AgCa in Cmcm by PET-OMat-S (machine-learned potential) → unit cell volume 219.0 Å³, number of atoms in the cell 8, volume per atom 27.38 Å³
SnRu<sub>3</sub>Sc<sub>2</sub> in Cmmm by PBEsol → unit cell volume 191.2 Å³, number of formula units Z 2, volume per atom 15.93 Å³
SnTiCa<sub>2</sub>O<sub>6</sub> in I4/m by rigid-ion Morse (force field) → unit cell volume (20 atoms) 238.0 Å³
Be<sub>4</sub>Pd<sub>3</sub>Co in P4/mmm by r2SCAN → unit cell volume 83.44 Å³, number of formula units Z 1
Ta<sub>2</sub>HfSr<sub>3</sub>O<sub>9</sub> in Cmmm by PBEsol → unit cell volume 397.4 Å³, number of formula units Z 2, volume per atom 13.25 Å³
In<sub>4</sub>NSb<sub>2</sub>As in Pmm2 by vdW-DF-cx → unit cell volume 225.4 Å³, number of atoms in the cell 8
MgCaCl<sub>4</sub> in P2/m by r2SCAN+rVV10 → unit cell volume (6 atoms) 148.9 Å³
BaTm2CuO5 in Pnma by r2SCANh → unit cell volume 470.2 Å³, number of formula units Z 4
Ir<sub>6</sub>Te<sub>3</sub>S in R3 by PET-OMAD-S (machine-learned potential) → unit cell volume (hexagonal axes) 567.2 Å³, number of formula units Z 3, volume per atom 18.91 Å³
PdPt<sub>5</sub>Ti<sub>4</sub> in P4/mmm by r2SCAN → unit cell volume (10 atoms) 152.4 Å³
HgKCl<sub>3</sub> in Pm-3m by optB88-vdW → unit cell volume (Z = 1) 151.1 Å³
Ti2CrMnO8 in Cm by PBEsol → unit cell volume 269.8 Å³, number of atoms in the cell 24
GdTiTaO6 in P212121 by r2SCAN → unit cell volume (Z = 4) 429.8 Å³
AgBaAs in P6<sub>3</sub>/mmc by PBE+D4 → unit cell volume (6 atoms) 166.7 Å³
AlZn<sub>3</sub>Ba<sub>4</sub> in Pmm2 by r2SCAN → unit cell volume (8 atoms) 282.3 Å³
PdGeS in Pmn2<sub>1</sub> by r2SCAN+rVV10 → unit cell volume (Z = 2) 105.1 Å³, volume per atom 17.52 Å³
Al<sub>2</sub>GeSiO<sub>7</sub> in Cm by rigid-ion Morse (force field) → unit cell volume (Z = 2) 226.4 Å³
ScTlO<sub>2</sub> in Ima2 by MACE-MPA-0 (machine-learned potential) → unit cell volume (Z = 4) 304.7 Å³, volume per atom 19.04 Å³
ZrTi2VGe2 in P4mm by PET-OMat-S (machine-learned potential) → unit cell volume 100.9 Å³, number of formula units Z 1
ZrFe6Si3Ge3 in P3m1 by PBEsol (remark: not the ground state) → unit cell volume 163.7 Å³, number of formula units Z 1, volume per atom 12.59 Å³
Fe<sub>15</sub>Ti<sub>2</sub>Th<sub>2</sub> in R-3m by r2SCAN → unit cell volume (hexagonal axes) 827.1 Å³, number of atoms in the cell 57, volume per atom 14.51 Å³
FeCaSrBaO<sub>6</sub> in P4<sub>2</sub>/mmc by r2SCAN → unit cell volume (20 atoms) 269.4 Å³, volume per atom 13.47 Å³
UNa<sub>2</sub>O<sub>4</sub> in Cmmm by r2SCAN → unit cell volume 226.1 Å³, number of atoms in the cell 14
FeThAsN in P4/nmm by r2SCAN → unit cell volume 145.0 Å³, number of atoms in the cell 8, volume per atom 18.13 Å³
MgTiTe in P3m1 by r2SCAN+rVV10 → unit cell volume 2194 Å³, number of atoms in the cell 78
Ga<sub>8</sub>PdLu<sub>2</sub> in P4/mmm by r2SCAN → unit cell volume (11 atoms) 196.8 Å³, volume per atom 17.89 Å³
AgZnSrBa in F-43m by PBEsol → unit cell volume 481.6 Å³, number of atoms in the cell 16, volume per atom 30.10 Å³
Sn<sub>2</sub>V<sub>5</sub>Zr in P-4m2 by PET-OMat-S (machine-learned potential) → unit cell volume 132.3 Å³, number of formula units Z 1, volume per atom 16.53 Å³
Al<sub>2</sub>ZnO<sub>4</sub> spinel in Fd-3m by r2SCAN → unit cell volume 527.0 Å³, number of atoms in the cell 56, volume per atom 9.410 Å³
CaLiK<sub>2</sub>I<sub>5</sub> in Cmc2<sub>1</sub> by r2SCAN+rVV10 → unit cell volume 1359 Å³, number of atoms in the cell 36, volume per atom 37.74 Å³
BiCdAu<sub>6</sub> in Pmm2 by r2SCAN → unit cell volume 154.9 Å³, number of atoms in the cell 8
InP by PBE → unit cell volume 211.5 Å³, number of formula units Z 4, volume per atom 26.43 Å³